DFT results

| Compound | Space group | Case | Theory | Remark | Result |
|---|---|---|---|---|---|
| monoclinic Sr3Ga2P4 | No. 15 | holes | r²SCAN+SOC | - | Seebeck coefficient S at T = 300 K and doping concentration 1e+18 cm⁻³ 403 μV K⁻¹; Seebeck coefficient S at T = 300 K and doping concentration 1e+19 cm⁻³ 214 μV K⁻¹; Seebeck coefficient S at T = 300 K and doping concentration 1e+20 cm⁻³ 75 μV K⁻¹; Seebeck coefficient S at T = 300 K and doping concentration 1e+21 cm⁻³ 28 μV K⁻¹ |
| karrooite (MgTi2O5) | Cmcm | holes | r²SCAN+SOC | - | Seebeck coefficient S at T = 300 K and doping concentration 1e+18 cm⁻³ 707 μV K⁻¹; Seebeck coefficient S at T = 300 K and doping concentration 1e+19 cm⁻³ 510 μV K⁻¹; Seebeck coefficient S at T = 300 K and doping concentration 1e+20 cm⁻³ 322 μV K⁻¹; Seebeck coefficient S at T = 300 K and doping concentration 1e+21 cm⁻³ 171 μV K⁻¹ |
| Ti3O3N2 | Cmcm | holes | r²SCAN+SOC | - | Seebeck coefficient S at T = 300 K and doping concentration 1e+18 cm⁻³ 482 μV K⁻¹; Seebeck coefficient S at T = 300 K and doping concentration 1e+19 cm⁻³ 287 μV K⁻¹; Seebeck coefficient S at T = 300 K and doping concentration 1e+20 cm⁻³ 117 μV K⁻¹; Seebeck coefficient S at T = 300 K and doping concentration 1e+21 cm⁻³ 39 μV K⁻¹ |
| cubic NiHg4 | No. 229 | holes | r²SCAN+SOC | The undoped crystal's own electrons and holes change the coefficient by 10 μV/K or more up to 10²¹ per cm³ at 300 K, up to 10²¹ at 600 K and up to 10²¹ at 900 K, and the second set's often at heavier doping and lower temperature too. Those values hang on the overlap, and on giving electrons and holes the same relaxation time | Seebeck coefficient S at T = 300 K and doping concentration 1e+18 cm⁻³ 2 μV K⁻¹; Seebeck coefficient S at T = 300 K and doping concentration 1e+19 cm⁻³ 2 μV K⁻¹; Seebeck coefficient S at T = 300 K and doping concentration 1e+20 cm⁻³ 2 μV K⁻¹; Seebeck coefficient S at T = 300 K and doping concentration 1e+21 cm⁻³ 0 μV K⁻¹ |
| tetragonal RbCaAs | No. 129 | electron carriers | HSE06+SOC | - | Seebeck coefficient S at T = 300 K and doping concentration 1e+18 cm⁻³ -311 μV K⁻¹; Seebeck coefficient S at T = 300 K and doping concentration 1e+19 cm⁻³ -134 μV K⁻¹; Seebeck coefficient S at T = 300 K and doping concentration 1e+20 cm⁻³ -35 μV K⁻¹ |
| rhombohedral KNdTe2 | No. 166 | holes | r²SCAN+SOC | - | Seebeck coefficient S at T = 300 K and doping concentration 1e+18 cm⁻³ 397 μV K⁻¹; Seebeck coefficient S at T = 300 K and doping concentration 1e+19 cm⁻³ 209 μV K⁻¹; Seebeck coefficient S at T = 300 K and doping concentration 1e+20 cm⁻³ 77 μV K⁻¹; Seebeck coefficient S at T = 300 K and doping concentration 1e+21 cm⁻³ 27 μV K⁻¹ |
| tetragonal ordered Hf0.5Ti0.5O2 | No. 88 | electron carriers | r²SCAN+SOC | - | Seebeck coefficient S at T = 300 K and doping concentration 1e+18 cm⁻³ -750 μV K⁻¹; Seebeck coefficient S at T = 300 K and doping concentration 1e+19 cm⁻³ -551 μV K⁻¹; Seebeck coefficient S at T = 300 K and doping concentration 1e+20 cm⁻³ -353 μV K⁻¹; Seebeck coefficient S at T = 300 K and doping concentration 1e+21 cm⁻³ -157 μV K⁻¹ |
| monoclinic Ba2Mg2Sb3 | No. 12 | electron carriers | r²SCAN+SOC | The undoped crystal's own electrons and holes change the coefficient by 10 μV/K or more up to 10¹⁹ per cm³ at 600 K and up to 10¹⁹ at 900 K, and the second set's often at heavier doping and lower temperature too. Those values, of which some even have their sign reversed, hang on the gap, and on giving electrons and holes the same relaxation time. r2SCAN usually makes a gap too narrow. HSE06 gives these bands a gap of 0.68 eV | Seebeck coefficient S at T = 300 K and doping concentration 1e+18 cm⁻³ -496 μV K⁻¹; Seebeck coefficient S at T = 300 K and doping concentration 1e+19 cm⁻³ -299 μV K⁻¹; Seebeck coefficient S at T = 300 K and doping concentration 1e+20 cm⁻³ -116 μV K⁻¹ |